Simulation summary

monazite-type CaO4Se (No. 14), temperature: 300 K by r2SCAN meta-GGA -> ω at 50% κph accumulation 57 cm⁻¹, ω at 90% κph accumulation 210 cm⁻¹